First-principles data

r²SCAN run on Ga1 In3 Sn1 (P2₁/m) finished: plasma frequency = 6.93 eV, rms Fermi velocity = 11.1 ×10⁵ m/s, resistivity times mean free path = 12.0 ×10⁻¹⁶ Ω m², lowest plasma frequency = 5.60 eV, highest plasma frequency = 7.66 eV, resistivity times mean free path along best axis = 10.1 ×10⁻¹⁶ Ω m²
r²SCAN run on Ag2 Cu1 Y3 (P4/mmm) finished: plasma frequency = 4.79 eV, rms Fermi velocity = 6.02 ×10⁵ m/s, resistivity times mean free path = 13.1 ×10⁻¹⁶ Ω m², lowest plasma frequency = 4.63 eV, highest plasma frequency = 4.87 eV, resistivity times mean free path along best axis = 12.4 ×10⁻¹⁶ Ω m²
r²SCAN run on Mg4Cu2In5 (P2/m) finished: plasma frequency = 6.56 eV, rms Fermi velocity = 10.2 ×10⁵ m/s, resistivity times mean free path = 12.4 ×10⁻¹⁶ Ω m², lowest plasma frequency = 5.69 eV, highest plasma frequency = 7.61 eV, resistivity times mean free path along best axis = 10.0 ×10⁻¹⁶ Ω m²
r²SCAN+U run on Ag3MnBr2F6 (C2/m) finished: plasma frequency = 1.37 eV, rms Fermi velocity = 1.59 ×10⁵ m/s, resistivity times mean free path = 45.3 ×10⁻¹⁶ Ω m², lowest plasma frequency = 0.88 eV, highest plasma frequency = 1.66 eV, resistivity times mean free path along best axis = 32.3 ×10⁻¹⁶ Ω m²
r²SCAN run on Co1 Si1 Zn2 (P6₃/mmc) finished: plasma frequency = 5.17 eV, rms Fermi velocity = 7.60 ×10⁵ m/s, resistivity times mean free path = 14.7 ×10⁻¹⁶ Ω m², lowest plasma frequency = 2.42 eV, highest plasma frequency = 6.09 eV, resistivity times mean free path along best axis = 10.8 ×10⁻¹⁶ Ω m²
r²SCAN+U run on Mg6CrVO8 (P4/mmm) finished: plasma frequency = 1.67 eV, rms Fermi velocity = 4.01 ×10⁵ m/s, resistivity times mean free path = 71.0 ×10⁻¹⁶ Ω m², lowest plasma frequency = 0.21 eV, highest plasma frequency = 2.04 eV, resistivity times mean free path along best axis = 47.6 ×10⁻¹⁶ Ω m²
r²SCAN run on Ag4 Al4 Mg5 (I4/m) finished: plasma frequency = 5.69 eV, rms Fermi velocity = 8.67 ×10⁵ m/s, resistivity times mean free path = 14.1 ×10⁻¹⁶ Ω m², lowest plasma frequency = 5.20 eV, highest plasma frequency = 6.57 eV, resistivity times mean free path along best axis = 11.0 ×10⁻¹⁶ Ω m²
r²SCAN run on NdCoGe (P4/nmm) finished: plasma frequency = 1.87 eV, rms Fermi velocity = 2.79 ×10⁵ m/s, resistivity times mean free path = 44.1 ×10⁻¹⁶ Ω m², lowest plasma frequency = 1.25 eV, highest plasma frequency = 2.11 eV, resistivity times mean free path along best axis = 35.4 ×10⁻¹⁶ Ω m²
r²SCAN run on In3 Ir1 Y4 (P4/mmm) finished: plasma frequency = 3.77 eV, rms Fermi velocity = 5.43 ×10⁵ m/s, resistivity times mean free path = 20.3 ×10⁻¹⁶ Ω m², lowest plasma frequency = 2.60 eV, highest plasma frequency = 4.23 eV, resistivity times mean free path along best axis = 16.4 ×10⁻¹⁶ Ω m²
r²SCAN run on Ca1 In1 Rh1 (Pnma) finished: plasma frequency = 4.32 eV, rms Fermi velocity = 5.50 ×10⁵ m/s, resistivity times mean free path = 15.5 ×10⁻¹⁶ Ω m², lowest plasma frequency = 4.02 eV, highest plasma frequency = 4.71 eV, resistivity times mean free path along best axis = 12.9 ×10⁻¹⁶ Ω m²
r²SCAN run on Al3 Ge1 Pt4 Sr2 (P4̄m2) finished: plasma frequency = 4.68 eV, rms Fermi velocity = 6.09 ×10⁵ m/s, resistivity times mean free path = 14.5 ×10⁻¹⁶ Ω m², lowest plasma frequency = 2.99 eV, highest plasma frequency = 5.32 eV, resistivity times mean free path along best axis = 11.4 ×10⁻¹⁶ Ω m²
r²SCAN run on V2FeRh (Pmma) finished: plasma frequency = 2.75 eV, rms Fermi velocity = 2.16 ×10⁵ m/s, resistivity times mean free path = 15.6 ×10⁻¹⁶ Ω m², lowest plasma frequency = 1.03 eV, highest plasma frequency = 3.43 eV, resistivity times mean free path along best axis = 10.3 ×10⁻¹⁶ Ω m²
r²SCAN run on Mg5 Ni2 Y1 (Immm) finished: plasma frequency = 5.04 eV, rms Fermi velocity = 5.88 ×10⁵ m/s, resistivity times mean free path = 12.1 ×10⁻¹⁶ Ω m², lowest plasma frequency = 4.70 eV, highest plasma frequency = 5.28 eV, resistivity times mean free path along best axis = 10.4 ×10⁻¹⁶ Ω m²
r²SCAN run on Pd8 Sb1 Sn2 (Immm) finished: plasma frequency = 4.43 eV, rms Fermi velocity = 5.73 ×10⁵ m/s, resistivity times mean free path = 15.9 ×10⁻¹⁶ Ω m², lowest plasma frequency = 3.95 eV, highest plasma frequency = 4.70 eV, resistivity times mean free path along best axis = 14.1 ×10⁻¹⁶ Ω m²
r²SCAN run on Al1 Nb1 Ti4 (Cmcm) finished: plasma frequency = 1.29 eV, rms Fermi velocity = 1.69 ×10⁵ m/s, resistivity times mean free path = 53.3 ×10⁻¹⁶ Ω m², lowest plasma frequency = 1.02 eV, highest plasma frequency = 1.44 eV, resistivity times mean free path along best axis = 44.3 ×10⁻¹⁶ Ω m²
r²SCAN run on As3 Cu1 Hf1 La1 (P2₁/m) finished: plasma frequency = 2.42 eV, rms Fermi velocity = 3.69 ×10⁵ m/s, resistivity times mean free path = 33.2 ×10⁻¹⁶ Ω m², lowest plasma frequency = 1.76 eV, highest plasma frequency = 3.03 eV, resistivity times mean free path along best axis = 20.7 ×10⁻¹⁶ Ω m²
r²SCAN run on Ag1 Ba1 In2 (R3̄m) finished: plasma frequency = 4.11 eV, rms Fermi velocity = 5.63 ×10⁵ m/s, resistivity times mean free path = 19.7 ×10⁻¹⁶ Ω m², lowest plasma frequency = 2.28 eV, highest plasma frequency = 4.77 eV, resistivity times mean free path along best axis = 15.4 ×10⁻¹⁶ Ω m²
r²SCAN run on Mo1 Pd1 (Pmma) finished: plasma frequency = 5.42 eV, rms Fermi velocity = 4.72 ×10⁵ m/s, resistivity times mean free path = 8.66 ×10⁻¹⁶ Ω m², lowest plasma frequency = 3.76 eV, highest plasma frequency = 7.06 eV, resistivity times mean free path along best axis = 5.89 ×10⁻¹⁶ Ω m²
r²SCAN run on Ba1 Sr1 (Fd3̄m) finished: plasma frequency = 1.59 eV, rms Fermi velocity = 2.62 ×10⁵ m/s, resistivity times mean free path = 57.5 ×10⁻¹⁶ Ω m²
r²SCAN run on Ba1 Ca3 Mg2 (P4/mmm) finished: plasma frequency = 3.21 eV, rms Fermi velocity = 4.41 ×10⁵ m/s, resistivity times mean free path = 23.6 ×10⁻¹⁶ Ω m², lowest plasma frequency = 2.16 eV, highest plasma frequency = 3.62 eV, resistivity times mean free path along best axis = 19.8 ×10⁻¹⁶ Ω m²
r²SCAN run on Ir5 Zr3 (Cmmm) finished: plasma frequency = 3.95 eV, rms Fermi velocity = 4.82 ×10⁵ m/s, resistivity times mean free path = 16.2 ×10⁻¹⁶ Ω m², lowest plasma frequency = 3.79 eV, highest plasma frequency = 4.24 eV, resistivity times mean free path along best axis = 14.0 ×10⁻¹⁶ Ω m²
r²SCAN run on Au10 Ba1 Ca1 (Pmmm) finished: plasma frequency = 5.14 eV, rms Fermi velocity = 8.06 ×10⁵ m/s, resistivity times mean free path = 16.2 ×10⁻¹⁶ Ω m², lowest plasma frequency = 4.06 eV, highest plasma frequency = 6.77 eV, resistivity times mean free path along best axis = 10.3 ×10⁻¹⁶ Ω m²
r²SCAN run on CsCl-type LuHg (Pm-3m) finished: plasma frequency = 5.56 eV, rms Fermi velocity = 7.32 ×10⁵ m/s, resistivity times mean free path = 11.9 ×10⁻¹⁶ Ω m²
r²SCAN run on Cu1 Ir3 La2 Sb4 (P4̄m2) finished: plasma frequency = 3.83 eV, rms Fermi velocity = 5.31 ×10⁵ m/s, resistivity times mean free path = 18.8 ×10⁻¹⁶ Ω m², lowest plasma frequency = 2.31 eV, highest plasma frequency = 4.40 eV, resistivity times mean free path along best axis = 14.5 ×10⁻¹⁶ Ω m²